rock-salt ytterbium(II) sulfide (space group Fm-3m, #225); optB86b-vdW (remark: the same as its TO mode, since it is a metal in this method); νLO(Γ) 232 cm⁻¹; vs experiment: zone-centre LO phonon = 272 cm⁻¹ (IR)